Calculated properties

C₇H₆O₄S (P2₁/c) was studied in r2SCAN+rVV10, where its hole mass (along c) equals 0.99 m_e and its hole mass (along b) equals 44 m_e.
Within r2SCAN+U, Na₅Fe₂C₂O₁₄P₂ (Pm) is found to have a hole mass (along a) of 5.3 m_e.
V₃Mn₂O₈ (C2/m) was studied in r2SCAN+U, where its hole mass (normal to the ab plane) equals 3.6 m_e, its hole mass (along a) equals 5.7 m_e and its hole mass (along b) equals 7.2 m_e.
Within r2SCAN, KNa3Ag2As2 (Pm) is found to have a hole mass (along b) of 0.51 m_e, a hole mass (at 11° from c) of 1.1 m_e and a hole mass (at 11° from the normal to the bc plane) of 2.0 m_e.
Within r2SCAN+rVV10, CuGd₂CsTeS₃ (Cmcm) is found to have a hole mass (along a) of 1.3 m_e, a hole mass (along c) of 2.7 m_e and a hole mass (along b) of 7.5 m_e.
Within r2SCAN+rVV10, ThAg₂Na₂Te₄ (C2/m) is found to have a hole mass (along b) of 0.21 m_e, a hole mass (at 21° from [10−1]) of 1.6 m_e and a hole mass (at 17° from [101]) of 2.5 m_e.
SnMnCs₂Te₄ (Fddd) was studied in r2SCAN+rVV10, where its hole mass (along b) equals 1.9 m_e, its hole mass (along a) equals 5.1 m_e and its hole mass (along c) equals 5.1 m_e.